DFT results

Sc$_{2}$ZnS (Cmcm) by r2SCAN → magnitude of C$_{Q}$(S) 4.15 MHz, highest S NQR frequency 2.13 MHz
SrIn(PO$_{4}$)$_{2}$ (C2/m) by r2SCAN → magnitude of C$_{Q}$(In) 77.1 MHz, highest In NQR frequency 11.8 MHz, principal component of the electric field gradient at the phosphorus site -1.41 ×10²¹ V/m², P-site field-gradient asymmetry parameter 0.51